Computed values

According to BSE on r²SCAN, Bi6TeO12 (R-3) has a linear dichroism of the O K edge of 0.91 Mb and a depth of the O K edge's first peak under the conduction band by the Bethe-Salpeter equation of -0.2 eV.